PdPb (space group Pm-3m, No. 221), wavelength: 633, thickness: 10 by PBEsol, from the optical spectrum -> intraband plasma energy ħω_p 7.22 eV
InAl<sub>2</sub>PAs<sub>2</sub> (space group I-4m2, No. 119) by PET-OMat-S (machine-learned potential) -> lowest zone-center optical phonon frequency (negative if imaginary) 64.47 cm-1